Task: estimate the r2SCAN+U result for orthorhombic Al2O5V [Cmcm].
Answer: density 3.82 g/cm³

Task: estimate the r²SCAN result for orthorhombic CdO3Sr2 [Immm].
Answer: density 5.928 g/cm³, mean distance to the nearest neighbour 2.444 Å, lattice constant a 3.536 Å, lattice constant b 5.059 Å, lattice constant c 10.51 Å and mean distance from the Sr site to its 6 nearest neighbours 2.528 Å

Task: estimate the r2SCAN+rVV10 result for B3N3I2 [C2].
Answer: density 3.76 g/cm³ and cohesive energy 5.51 eV/atom

Q: What does r2SCAN+rVV10 give for amorphous Sn70Si16Zn14 oxide (remark: a learned potential made the glass)?
A: The density is 5.799 g/cm³, the Young's modulus is 114.042 GPa, the mean coordination of the cations is 5.368, the mean bond length is 2.005 Å and the formation energy is -1.909 eV/atom.

Q: What does PBEsol give for tetragonal Ga2Te3 [I4_1md]?
A: The density is 5.040 g/cm³, the mean distance to the nearest neighbour is 2.599 Å, the lattice constant a is 7.654 Å, the lattice constant c is 11.75 Å and the mean distance from the Ga site to its 4 nearest neighbours is 2.638 Å.
In the lab, Ga2Te3 (α, F-43m) shows a density of 5.57 g/cm³ (300 K).

Q: What does r2SCAN+rVV10 give for amorphous Si52Al34La14 oxynitride with 10% N (remark: a learned potential made the glass)?
A: The density is 3.260 g/cm³, the Young's modulus is 90.384 GPa, the mean coordination of the cations is 4.464, the mean bond length is 1.885 Å and the formation energy is -2.949 eV/atom.

Task: estimate the r²SCAN result for hexagonal Ge2Ni3Y [P6/mmm].
Answer: density 7.72 g/cm³, energy above competing phases 89 meV/atom, cohesive energy 4.84 eV/atom and states at Fermi level 0.66 per eV per atom

Task: estimate the r²SCAN result for monoclinic BiNbO5Sr [P2_1/c].
Answer: density 5.64 g/cm³, energy above competing phases 49 meV/atom and cohesive energy 5.64 eV/atom

Q: What does HSE06 give for rhombohedral BrF2K [R-3m]?
A: The density is 2.655 g/cm³, the mean distance to the nearest neighbour is 2.152 Å, the lattice constant a is 4.314 Å and the mean distance from the K site to its 6 nearest neighbours is 2.715 Å.

Q: What does r²SCAN give for PtBe8Sn3Si4As16 [I-4]?
A: The density is 4.97 g/cm³, the energy above competing phases is 84 meV/atom, the cohesive energy is 3.66 eV/atom and the states at Fermi level is 0.09 per eV per atom.

Task: estimate the r²SCAN result for tetragonal HSn2Ti6 [I4/mmm].
Answer: density 6.02 g/cm³, energy above competing phases 10 meV/atom, cohesive energy 4.49 eV/atom and states at Fermi level 0.69 per eV per atom

Task: estimate the HSE06 result for monoclinic SnSrTe2 [Cm].
Answer: density 5.342 g/cm³, mean distance to the nearest neighbour 3.073 Å, lattice constant a 6.611 Å, lattice constant b 6.547 Å, lattice constant c 6.629 Å and β of the conventional cell 90.60 °

Task: estimate the r²SCAN result for tetragonal SiTe4Zn2 [I-4].
Answer: density 5.33 g/cm³, energy above competing phases 24 meV/atom and cohesive energy 2.73 eV/atom

Task: estimate the r²SCAN result for cubic Fe3MnV4 [Im-3m].
Answer: density 6.80 g/cm³, energy above competing phases 35 meV/atom, cohesive energy 4.59 eV/atom and states at Fermi level 0.57 per eV per atom

Task: estimate the r²SCAN result for YScNi2Sb2 [P-4m2].
Answer: density 6.86 g/cm³, energy above competing phases 18 meV/atom and cohesive energy 4.71 eV/atom

Q: What does HSE06 give for Ti3SiN4 [Pm-3m]?
A: The density is 5.06 g/cm³ and the energy above competing phases is 470 meV/atom.

Task: estimate the r2SCAN+rVV10 result for cubic Cl6LiRb2Sc [Fm-3m].
Answer: density 2.88 g/cm³, energy above competing phases -18 meV/atom and cohesive energy 3.95 eV/atom

Q: What does r²SCAN give for cubic AlAu4 [P2_13]?
A: The density is 15.93 g/cm³, the energy above competing phases is -12 meV/atom, the cohesive energy is 3.67 eV/atom and the states at Fermi level is 0.28 per eV per atom.
As measured, AlAu4 (cubic, P4132) has a density of 16.2 g/cm³.

Task: estimate the r2SCAN+rVV10 result for hexagonal MoSn2 [P6_222].
Answer: density 8.96 g/cm³, energy above competing phases 13 meV/atom, cohesive energy 4.30 eV/atom and states at Fermi level 0.39 per eV per atom

Q: What does r2SCAN+rVV10 give for amorphous Sn58Ga25Zn17 oxide (remark: a learned potential made the glass)?
A: The density is 6.168 g/cm³, the Young's modulus is 122.459 GPa, the mean coordination of the cations is 5.372, the mean bond length is 2.024 Å and the formation energy is -1.777 eV/atom.

Q: What does r2SCAN+rVV10 give for a-Sn-In-O (cation ratio Sn:In = 79:21) (remark: a learned potential made the glass)?
A: The density is 6.66 g/cm³.

Task: estimate the r²SCAN result for monoclinic O5SiSnSr [C2/c].
Answer: density 5.05 g/cm³

Q: What does r²SCAN give for U2PN2 [P-3m1]?
A: The density is 10.76 g/cm³, the energy above competing phases is -88 meV/atom, the cohesive energy is 6.38 eV/atom and the states at Fermi level is 0.54 per eV per atom.

Q: What does r²SCAN give for RuCuBe2 [P4/mmm]?
A: The density is 7.52 g/cm³, the energy above competing phases is 23 meV/atom, the cohesive energy is 4.75 eV/atom and the states at Fermi level is 0.29 per eV per atom.